Simulation summary

r2SCAN+D3 run on Ba2YCu4O8 (Cmmm) finished: Cu spin moment = 0.47 Bohr magnetons
r2SCAN meta-GGA run on Ho-211 (BaHo2CuO5) (remark: 4f moments left out) finished: Cu spin moment = 0.63 Bohr magnetons
r2SCAN+rVV10 run on dioptase (CuSiO3·H2O) finished: Cu spin moment = 0.70 Bohr magnetons